Simulation summary

When Tm7Ta8VC16 in P-1, triclinic is calculated with r²SCAN (remark: 4f moments left out), the magnetic moment is 0.00 μB per formula unit. When GdZrO4 in P1, triclinic is calculated with r²SCAN (remark: the magnetic order is undecided), the total magnetic moment is 0.00 μB per formula unit. When BaAg2GeS4 in I222, orthorhombic is calculated with r2SCAN+rVV10, the magnetic moment is 0.00 μB per formula unit. We ran r²SCAN on Mn7Ge4 in Cm, monoclinic and found that its net magnetic moment is 0.00 μB/formula unit.